DFT results

Ca₅AuIn₄ (#123) was studied in r2SCAN meta-GGA, where its width of hyperbolic range equals 0.00 eV and its mean interband ε2 from 800 to 2500 nm equals 20. Within r2SCAN meta-GGA, Mg on Hf's site next to Ta on Hf's site in monoclinic HfO2 (P21/c) (remark: the host may rearrange around Mg_Hf–Ta_Hf(+1)) is found to have a metastable transition level above valence band (+1/0) of 0.40 eV. Within r2SCAN meta-GGA, a neutral Ga vacancy defect (VGa) in Ti₁₀Ga₆C (#162) (Ga-rich conditions) is found to have a unrelaxed formation energy of 3.25 eV and a change of net moment of 0.0 μB. Within r2SCAN meta-GGA, MgHfPd2Ga2 (P-3m1) is found to have an elastic constant (C11) of 215 GPa, an elastic constant (C12) of 118 GPa, an elastic constant (C13) of 49.4 GPa, an elastic constant (C33) of 125 GPa, an elastic constant (C44) of 31.9 GPa and an elastic constant (C14) of -5.6 GPa. Within r2SCAN meta-GGA, SrRhSn3 (I4mm) is found to have an electrons per atom (filled shells, Rh 4d) of 8.6, a band centre from the Fermi level (filled shells, Rh 4d) of -2.45 eV, an electrons per atom (filled shells, Sn 5s) of 1.5, a band centre from the Fermi level (filled shells, Sn 5s) of -7.21 eV, an electrons per atom (filled shells, Sn 5p) of 2.8 and a band centre from the Fermi level (filled shells, Sn 5p) of -2.79 eV. Within r2SCAN+rVV10, an Ag₃TaTe₂Se₂(0 0 1) slab (#35) (top layer half a plane of Ag, then 2 Se and, on the other side, top layer half a plane of Ag, then 2 Te) is found to have a mean surface energy of 0.41 J/m², an empty surface states below conduction bottom of 0.32 eV and a mean tensile surface stress averaged over directions of 0.1 N/m. Within r2SCAN meta-GGA, Nb₄CoAs (#124) is found to have an interband ε2 (0.5 eV) of 82, an interband ε2 (0.75 eV) of 50, an interband ε2 (1 eV) of 45, an interband ε2 (1.25 eV) of 40, an interband ε2 (1.5 eV) of 38 and an interband ε2 (2 eV) of 32. Sr₂AlSn₂ (#72) was studied in r2SCAN meta-GGA, where its formation energy equals -0.55 eV per atom. Within r2SCAN with HSE06 band edges, a Be vacancy defect (VBe) in CdBe₂Se₃ (#43) (8a site (0, 0, 0.5), most favorable growth conditions for the defect) (remark: further charges may be stable) is found to have a formation energy with Fermi level in mid gap of -0.04 eV. Within r2SCAN meta-GGA, Ba2Pt4Ge3Sb (P-4m2) is found to have a plasma frequency of 4.08 eV, a rms Fermi velocity of 5.28 ×10⁵ m/s, a resistivity times mean free path of 17.0 ×10⁻¹⁶ Ω m², a lowest plasma frequency of 2.26 eV, a highest plasma frequency of 4.73 eV and a resistivity times mean free path along best axis of 12.4 ×10⁻¹⁶ Ω m². Within r2SCAN+U, Li₂TlCrF₆ (#15) is found to have an electron effective mass of 3.60 electron masses. TiIrZnAl (#216) (-3% [111] uniaxial strain, lateral dimensions fixed) was studied in PET-OMat-S (machine-learned potential), where its energy relative to the unstrained cell equals 13.94 meV/atom and its uniaxial stress, positive in tension equals -10.71 GPa.